Calculated properties

Task: estimate the DFT (PBE) result for alpha-tungstic oxide (P4/nmm, #129).
Answer: conventional cell volume 114.7 Å³ and number of formula units Z 2

Q: What does MS2 give for A15 Ti3Ir?
A: The conventional cell volume (Z = 2) is 123.8 Å³ and the volume per atom is 15.48 Å³.

Task: estimate the DFT (PBEsol) result for orthorhombic barium titanium oxide (Amm2, #38).
Answer: conventional cell volume 126.9 Å³ and number of formula units Z 2

Q: What does r2SCAN meta-GGA give for Zr4CoSe8 (C2/m)?
A: The conventional cell volume is 603.6 Å³ and the number of atoms in the cell is 26.